Within PBEsol, LaYPtGe [Amm2, #38] is found to have a min. optical phonon freq. at Γ (imag. as negative) of 60.71 cm-1, an electron-phonon mass enhancement parameter λ of 0.290 and an electron MFP at 300 K of 6.885 nm. K2LiScI2Br4 [I4/m] was studied in PBEsol, where its min. optical phonon freq. at Γ (imag. as negative) equals 15.04 cm-1, its average ε∞ equals 3.891, its long-wavelength index of refraction (isotropic average) equals 1.972 and its Δn (ne − no) equals 0.053. Within r2SCAN+D3(BJ)-ATM, Cs2NaInH6 [Fm-3m, #225] (P = 1.5 GPa) is found to have a min. optical phonon freq. at Γ (imag. as negative) of 83.10 cm-1, an average ε∞ of 3.742, a long-wavelength index of refraction (isotropic average) of 1.935 and a Δn (ne − no) of 0.000. Y2TiInN [P4/mmm, #123] was studied in SevenNet-0 (machine-learned potential), where its min. optical phonon freq. at Γ (imag. as negative) equals 66.12 cm-1. Within r2SCAN+D3(BJ), MgTe [R-3m, #166] (-1% uniaxial deformation along [11-20]) is found to have a min. optical phonon freq. at Γ (imag. as negative) of 63.57 cm-1. Within PBEsol, CsI2 [C2/m, #12] is found to have a min. optical phonon freq. at Γ (imag. as negative) of 11.97 cm-1, an average ε∞ of 4.609 and a long-wavelength index of refraction (isotropic average) of 2.147. Within MACE-MPA-0 (machine-learned potential), Zr3SiSe [Cmcm, #63] is found to have a min. optical phonon freq. at Γ (imag. as negative) of 59.72 cm-1. In4NP2As [P-4m2, #115] was studied in PET-OMat-S (machine-learned potential), where its min. optical phonon freq. at Γ (imag. as negative) equals 47.75 cm-1, its average κL at 300 K equals 15.10 W/(m·K), its basal-plane (⊥ c) lattice thermal conductivity at T = 300 K equals 16.52 W/(m·K), its lattice thermal conductivity κL along c at 300 K equals 12.26 W/(m·K) and its lattice thermal conductivity (κxx + κyy + κzz)/3 at 300 K with one isotope per element equals 15.13 W/(m·K). Within PBEsol, CsRbLi4BiSb [Pmm2, #25] (P = 8 GPa) is found to have a min. optical phonon freq. at Γ (imag. as negative) of 52.79 cm-1. Within PBEsol, CaB2GeO6 [R-3, #148] is found to have a min. optical phonon freq. at Γ (imag. as negative) of 180.9 cm-1, an average ε∞ of 3.362, a long-wavelength index of refraction (isotropic average) of 1.833 and a Δn (ne − no) of -0.139. Within SevenNet-l3i5 (machine-learned potential), Ir5Co3 [P4/mmm] is found to have a min. optical phonon freq. at Γ (imag. as negative) of 64.00 cm-1. Within r2SCAN, CuPd2In [Fm-3m, #225] is found to have a min. optical phonon freq. at Γ (imag. as negative) of 128.3 cm-1. FeAlGe [P4/nmm, #129] (+6.75% shear, axes [110] and [001]) was studied in r2SCAN, where its min. optical phonon freq. at Γ (imag. as negative) equals 153.3 cm-1. ScRhNiLi [F-43m, #216] was studied in PBEsol, where its min. optical phonon freq. at Γ (imag. as negative) equals 151.2 cm-1. Within PBEsol, Ti4InGeN2 [P-6m2] is found to have a min. optical phonon freq. at Γ (imag. as negative) of 76.41 cm-1, a basal-plane ρe-ph at 300 K of 22.79 μΩ·cm, a phonon-limited electrical resistivity ρc at 300 K of 53.22 μΩ·cm, an electron-phonon mass enhancement parameter λ of 0.427 and an electron MFP at 300 K of 6.157 nm. Within SevenNet-0 (machine-learned potential), Zr2CuPdAl2 [C2/m, #12] is found to have a min. optical phonon freq. at Γ (imag. as negative) of 69.46 cm-1.